Calculated properties

crystal, symmetry, system, theory, remark, result, observed
Sc₃AsS₂, "Immm, orthorhombic", -, r2SCAN, -, "r2SCAN London penetration depth λ_L in the clean limit, including any SOC correction 44 nm; clean-limit coherence length (r2SCAN, with any SOC correction) 1039 nm; λ × mean-squared phonon energy from r2SCAN (SOC correction included, if any) 242 meV²; Allen-Dynes logarithmic average frequency ω_ln (r2SCAN, any SOC correction included) 21.4 meV", -
B₂O₃, "Ia3̄, cubic", -, HSE06, -, calculated bandgap energy 8.26 eV, "B2O3 (α, hexagonal, P3121): band gap = 9.0 eV"
PaCo2Ni, P4/mmm, -, r2SCAN, -, DOS at E_F 0.62 per eV per atom, -
ordered InTe₀.₅Se₀.₅, "I4₁/amd, tetragonal", -, r²SCAN+rVV10, -, worst-axis resistivity scaling figure of merit ρ_0 × λ 15.0 ×10⁻¹⁶ Ω m², -
AlHf₂NbO₈, "I4̄m2, tetragonal", -, HSE06, -, formation energy -3.19 eV atom⁻¹, -
TiNb, Pm-3m, -, PBEsol, -, second-order elastic constant C44 2.11 GPa; Hill-averaged Poisson ratio 0.480, -
YPuBr₅, "P2₁/m, monoclinic", -, r²SCAN+rVV10, -, formation energy -2.01 eV atom⁻¹, -
(100) CrRh surface, "Cmmm, orthorhombic", thickness t = 8.6 Å, r2SCAN, doubtful, mean NN distance 2.333 angstrom; film thickness (nucleus to nucleus) 7.795 angstrom; minimum nearest-neighbour distance 2.079 angstrom, -
Er₃Pd₈Sb₄, "Fm3̄m, cubic", -, r2SCAN, -, wavelength of the reflectance dip 480 nm; R at the reflectance dip 39 %, -
Sr₂Zr₇O₁₆, "R3̄, rhombohedral", "Al substitutional on Zr, 18f site at (0.0, 0.37, 0.89), most favorable growth conditions for the defect", r²SCAN with HSE06 band edges, -, formation energy E_f of the defect with charge +2 for a Fermi level at the top of the valence band 0.40 eV; formation energy E_f of the defect with charge 0 for a Fermi level at the top of the valence band 2.40 eV; formation energy E_f of the defect with charge -1 for a Fermi level at the top of the valence band 3.33 eV, -
MgSn(BO₃)₂, "R3̄, rhombohedral", Mg-on-Sn antisite, r²SCAN with HSE06 band edges, further charges may be stable, PL band width W(300 K) for electron capture by the -1 state 0.87 eV, -
(111) zincblende HgTe surface, -, "top layer Te, then Hg", r²SCAN+rVV10, -, WF 5.99 eV, HgTe (F-43m): work function = 5.9 eV